DFT results

[r²SCAN] ScNiGa2 (space group Cmcm): conventional cell volume (Z = 4) = 244.6 Å³
[PET-OMat-S (machine-learned potential)] Zr4Sc2C3 (space group C2/m): unit cell volume (Z = 2) = 312.9 Å³, volume per atom = 17.38 Å³
[r2SCAN+D3(BJ)-ATM] RhAsTe (space group P213): cell volume V (Z = 4) = 236.2 Å³
[GGA-PBE] AlB2-type magnesium diboride: unit cell volume (Z = 1) = 28.79 Å³
[r²SCAN] TaPt (space group P4/mmm): volume of the conventional unit cell = 32.34 Å³, number of formula units Z = 1
[r²SCAN] Al2Ga2TiO8 (space group C2/m): cell volume V = 279.6 Å³, number of formula units Z = 2
[r²SCAN] Sc2MgO (space group R-3m): unit cell volume (hexagonal axes, 12 atoms) = 206.9 Å³, volume per atom = 17.24 Å³
[r²SCAN] MgZrZn2 (space group Fm-3m): volume of the conventional unit cell = 279.2 Å³, number of atoms in the cell = 16